First-principles data

HSE06+BSE predicts that moganite (SiO2) (-3% axial strain in the [100] direction) has a binding energy of the lowest direct exciton of 1.067 eV and a refractive index at 589 nm with excitons of 1.612. When unstrained SiO2 (amorphous, vitreous silica) is measured, the refractive index is 1.45. When unstrained SiO2 (α-quartz, P3121) is measured, the exciton binding energy is 0.6 eV (single crystal, approximate, absorption edge minus first exciton peak).